Computed values

Crystal & Symmetry & Functional & Result \\
\hline
Cs₂SiO₂(OH)₂ & P1̄ & r²SCAN & magnetic moment per atom 0.00 μ_B/atom \\
monolayer Sb2Te3 on Pt(111) & - & r2SCAN+rVV10 & work of adhesion W_adh for rigid separation 1.69 J m⁻²; interlayer spacing at the contact 2.29 Å; contact work function 5.82 eV; VL shift on addition of the two-dimensional layer -1.19 eV \\
Tl₂CdGeSe₄ & I4̄2m & r2SCAN+rVV10 shifted to the HSE06 gap & refractive index n (λ → ∞) 2.93; electronic dielectric constant 8.60; 589 nm refractive index 3.51; zero-frequency electronic birefringence Δn(0) 0.091; birefringence at a wavelength of 589 nm 0.153; lowest photon energy with direct absorption coefficient α_dir ≥ 1 μm⁻¹ 2.12 eV \\
RbYSe₂ & R3m & r²SCAN & crystal density 4.466 g/cm3; mean nearest-neighbour distance 3.025 Å; lattice constant a 4.206 Å; cell length c 24.20 Å; ⟨d_NN⟩ (Rb site, 6-fold coordination) 3.456 Å \\